Calculated properties

AlLiRb<sub>2</sub>F<sub>6</sub> (space group P-3m1, #164); PET-MAD-S 1.6 (machine-learned potential); conventional cell volume (10 atoms) 145.2 Å³; volume per atom 14.52 Å³
Ta<sub>2</sub>ScYO<sub>8</sub> (space group P2, #3); DFT (PBEsol); volume of the unit cell (Z = 1) 144.5 Å³
Nb3Co2Si (space group Fd-3m); DFT (r2SCAN); unit-cell volume (Z = 16) 1383 Å³; volume per atom 14.41 Å³
MgNi8 (space group P4/mmm); DFT (r2SCAN); cell volume 397.4 Å³; number of atoms in the cell 36